r2SCAN meta-GGA predicts that Y6SiSe2S3 (space group C2/m) has an electronic density of states at the Fermi level N(E$_{F}$) of 0.34 per eV per atom.
PET-MAD-S 1.6+D3(BJ) (machine-learned potential) gives Sn$_{2}$PbSiO$_{8}$ (space group Cmmm, #65) a volume per atom of 11.3 A^3/atom.
r2SCAN meta-GGA predicts that SrHF (space group P4/nmm) has an energy separation between the two highest valence bands of 2.12 eV.
r²SCAN+rVV10 gives Li$_{3}$Y$_{2}$NpTe$_{6}$ (space group C2/m, #12) an electron DOS mass m$_{de}$ of 0.68 m_e, an effective density of states in the conduction band at 300 K of 1.4e+19 cm⁻³, an energy of the next same-spin conduction band above the lowest conduction band of 0.31 eV, a separation between the spin-up and spin-down conduction band minima of 0.17 eV, a hole effective mass m$_{p}$* of 0.73 m_e and a m$_{h}$* (DOS) of 0.52 m_e.
r²SCAN+U gives SmCrTeO$_{6}$ (space group P$\bar{3}$1c, #163) (T/K = 600) an a-axis phonon thermal conductivity κ$_{ph}$ of 4.9 W/m·K, a lattice thermal conductivity along [010] of 4.9 W/m·K and a c-axis lattice thermal conductivity of 4.0 W/m·K.
r2SCAN meta-GGA gives ScNbCoRu (space group F$\bar{4}$3m, #216) a number of electrons in occupied 4d states per Ru atom of 7.4 and a DOS-weighted average of E − E$_{F}$ over occupied Ru 4d states of -2.81 eV.
r²SCAN+rVV10 gives Bi2Sn4Se7 (space group C2/m) a Drude plasma energy ħΩ_p of 1.07 eV, a square root of the mean-square Fermi velocity of 4.59 ×10⁵ m/s, a ρλ of 221 ×10⁻¹⁶ Ω m², a lowest plasma frequency ω$_{p}$ of 0.63 eV, a largest intraband plasma frequency of 1.58 eV and a ρλ along the most favorable axis of 111 ×10⁻¹⁶ Ω m².
r²SCAN+U+rVV10 gives Ba$_{2}$VBr$_{6}$ (space group P2$_{1}$/c, #14) a V$_{zz}$(Ba) of -3.30 ×10²¹ V/m², a (V$_{xx}$ − V$_{yy}$)/V$_{zz}$ at the Ba site of 0.94, a magnitude of C$_{Q}$(Ba) of 18.8 MHz, a maximum barium nuclear quadrupole resonance (NQR) frequency of 10.7 MHz, a V$_{zz}$(V) of 1.25 ×10²¹ V/m² and a (V$_{xx}$ − V$_{yy}$)/V$_{zz}$ at the V site of 0.92.
PET-OMat-S (machine-learned potential) gives SrCaAg$_{2}$ (space group Amm2, #38) a softest optical mode frequency at q = 0 (negative if unstable) of 71.31 1/cm.
HSE06 hybrid DFT predicts that Ni$_{2}$GeF$_{8}$ (space group C2/m, #12) has a calculated band gap E$_{g}$ of 6.04 eV.
DD-RSH-CAM predicts that a nickel-on-magnesium substitution in Cu$_{2}$MgTiS$_{4}$ (space group I$\bar{4}$2m, #121) has a (+1/0) level relative to the valence band maximum of 0.63 eV and a (+1/0) level's depth below the conduction band minimum of 2.00 eV.
WC predicts that Cs$_{2}$Li$_{3}$I$_{5}$ (space group C2/m, #12) (remark: doubtful: it includes the strain energy of another functional's geometry) has an enthalpy of formation of -1.51 eV atom⁻¹.
HSE06 + SOC predicts that conduction electrons in magnesium tungsten oxide (space group P2/c, #13) has a maximum power factor per unit relaxation time (PF/τ) at 300 K of 11 ×10¹⁰ W/(m K² s), a maximum power factor per unit relaxation time (PF/τ) at 600 K of 24 ×10¹⁰ W/(m K² s) and a maximum power factor per unit relaxation time (PF/τ) at 900 K of 31 ×10¹⁰ W/(m K² s).
r²SCAN+rVV10 gives monoclinic Ag5AuTe6 (silver gold telluride) (space group C2/m) a number of electrons in occupied 4d states per Ag atom of 9.8, a DOS-weighted average of E − E$_{F}$ over occupied Ag 4d states of -4.56 eV, a number of electrons in occupied 5d states per Au atom of 9.6, a DOS-weighted average of E − E$_{F}$ over occupied Au 5d states of -4.86 eV, a number of electrons in occupied 5s states per Te atom of 1.9 and a DOS-weighted average of E − E$_{F}$ over occupied Te 5s states of -11.48 eV.
GFN1-xTB (tight binding) predicts that W$_{3}$SSe$_{5}$ (space group P3m1, #156) (at the lattice parameters of Zr$_{3}$SSe$_{5}$) (remark: doubtful: it relaxed to a cell whose proportions differ from the given one's by over 8%) has a mean density of states in a window of roughly ±0.2 eV centred on E$_{F}$ of 1.530 states/eV per atom.
DFT-LDA predicts that Pd$_{5}$ZnAl$_{2}$ (space group Cmmm, #65) (remark: doubtful: it includes the strain energy of another functional's geometry) has an enthalpy of formation of -0.75 eV atom⁻¹.
r2SCAN meta-GGA predicts that Y2Pt4Ga5 (space group Fmmm) has an electronic density of states N(E$_{F}$) with SO coupling of 0.26 per eV per atom.
r2SCAN meta-GGA gives TiIrCuGa (space group F-43m) a Ti-3d N(E$_{F}$) per eV per Ti atom of 1.49, an Ir-5d N(E$_{F}$) per eV per Ir atom of 0.58, a Cu-3d N(E$_{F}$) per eV per Cu atom of 0.36, a Ga-4s N(E$_{F}$) per eV per Ga atom of 0.042 and a Ga-4p N(E$_{F}$) per eV per Ga atom of 0.54.
r2SCAN meta-GGA gives tetragonal sodium aluminum hydride an energy above the convex hull of 0.0 meV atom⁻¹, a cohesive energy per atom of 2.54 eV atom⁻¹ and a theoretical density of 1.32 g/cm3. As measured, it has a density of 1.28 g/cm³ (tetragonal).
LDA (VWN) predicts that Ta$_{3}$N$_{2}$ (space group R$\bar{3}$c, #167) has a mean density of states in a window of roughly ±0.2 eV centred on E$_{F}$ of 0.463 states/eV per atom.
r²SCAN+U predicts that Tl$_{3}$VF$_{6}$ (space group R$\bar{3}$m, #166) has a net magnetization of 0.20 μB per atom.
r2SCAN meta-GGA gives Mn$_{3}$Ir$_{8}$PtB$_{4}$ (space group R3m, #160) a bulk modulus B$_{0}$ of 257 GPa.
r2SCAN meta-GGA predicts that CmZnAsO (space group P4/nmm, #129) has a magnitude of the Cm spin magnetic moment with spin-orbit coupling of 6.17 Bohr magnetons.
r²SCAN+rVV10 gives BeCdGe$_{2}$As$_{4}$ (space group I$\bar{4}$2m, #121) an enthalpy of formation of -0.14 eV atom⁻¹.